| compound | space group | method | remark | result |
|---|---|---|---|---|
| Pt4Ge | P-4m2 | r2SCAN | - | volume of the unit cell 79.45 Å³; number of formula units Z 1 |
| CdSn$_4$Se$_5$ | No. 87 | r2SCAN | - | volume of the unit cell (Z = 2) 530.7 Å³; volume per atom 26.53 Å³ |
| ordered HgSe$_{0.25}$Te$_{0.75}$ | No. 25 | PBEsol | - | unit-cell volume 264.1 Å³; number of atoms in the cell 8 |
| SrCa$_2$Cl$_6$ | No. 189 | PBEsol | - | unit-cell volume 206.4 Å³; number of atoms in the cell 9 |
| PdCoGeSi | Pm | MACE-MPA-0 (machine-learned potential) | - | cell volume (Z = 2) 111.7 Å³; volume per atom 13.97 Å³ |
| zinc-blende AlN | - | SCAN+rVV10 | - | volume of the unit cell 82.87 Å³; number of atoms in the cell 8 |
| Cd$_3$MgSeSTe$_2$ | No. 8 | r2SCAN | - | conventional cell volume 484.1 Å³; number of formula units Z 2 |
| delta′-Ti$_2$N | No. 141 | PBE | - | unit cell volume 152.5 Å³; number of formula units Z 4 |
| WCoAl10 | R-3 | PET-OMat-S (machine-learned potential) | - | conventional cell volume (hexagonal axes) 544.9 Å³; number of formula units Z 3; volume per atom 15.14 Å³ |
| Hg4P6N12S | I-43m | PET-OMat-S (machine-learned potential) | - | unit cell volume 634.9 Å³; number of formula units Z 2 |
| Hg$_3$Tl$_2$Te$_4$ | No. 15 | RPBE | it relaxed far from the starting structure | volume of the conventional unit cell 1918 Å³; number of formula units Z 4; volume per atom 53.28 Å³ |
| HfSnO3 | R-3 | r²SCAN+rVV10 | - | cell volume V (hexagonal axes, 30 atoms) 510.3 Å³ |
| AlGa$_2$InS$_6$ | No. 146 | SevenNet-l3i5 (machine-learned potential) | - | cell volume (hexagonal axes) 583.8 Å³; number of formula units Z 3; volume per atom 19.46 Å³ |
| InTlSe$_2$ | No. 194 | r²SCAN+rVV10 | - | unit cell volume (Z = 2) 212.9 Å³ |
| WSnO$_5$ | No. 38 | MACE-MPA-0 (machine-learned potential) | - | unit cell volume 202.9 Å³; number of atoms in the cell 14 |
| InRhRuTi | No. 123 | r2SCAN | - | unit cell volume 246.7 Å³; number of atoms in the cell 16 |
| IrZrLiSi | No. 216 | HSE06 | - | volume of the unit cell 233.8 Å³; number of formula units Z 4; volume per atom 14.61 Å³ |
| AlGa$_3$SbAs$_3$ | No. 6 | HSE06 | - | unit cell volume 194.9 Å³; number of formula units Z 1; volume per atom 24.36 Å³ |
| CSi$_3$ | No. 115 | r2SCAN | - | unit cell volume (Z = 2) 117.3 Å³; volume per atom 14.66 Å³ |
| PtRhNiAl3 | I4/mmm | r²SCAN+SOC | - | unit cell volume (24 atoms) 314.2 Å³ |
| SrIr2Si2 | P4/nmm | MACE-MPA-0 (machine-learned potential) | - | cell volume (10 atoms) 180.6 Å³ |
| SnGa$_2$Mn$_5$ | No. 44 | r²SCAN+rVV10 | - | unit-cell volume (Z = 2) 239.0 Å³ |
| W$_5$SiB$_2$ | No. 140 | r2SCAN | - | conventional cell volume (Z = 4) 403.2 Å³ |
| NiRuSc$_2$ | No. 123 | HSE06 | - | unit cell volume 64.03 Å³; number of formula units Z 1; volume per atom 16.01 Å³ |
| NiPtCo$_2$Si$_4$ | No. 38 | PBEsol | - | unit-cell volume 190.3 Å³; number of formula units Z 2 |
| WTaSi | No. 156 | PBEsol | - | unit cell volume (Z = 1) 48.72 Å³; volume per atom 16.24 Å³ |
| LiZn | No. 221 | WC | - | cell volume (Z = 1) 28.46 Å³ |
| BiSn$_2$Ni$_3$ | No. 63 | PBEsol | - | volume of the unit cell 417.0 Å³; number of formula units Z 4; volume per atom 17.38 Å³ |
| CaGe$_2$F$_6$ | No. 58 | PBE | - | volume of the conventional unit cell (Z = 2) 449.5 Å³ |
| ZnW$_2$O$_4$ | No. 227 | PET-MAD-S 1.6 (machine-learned potential) | - | cell volume 621.9 Å³; number of atoms in the cell 56 |
| La2Rh4AlGe3 | P-4m2 | r2SCAN | - | cell volume (10 atoms) 185.8 Å³ |
| tetragonal BiOI | - | r²SCAN+D4 | - | cell volume 149.2 Å³; number of atoms in the cell 6 |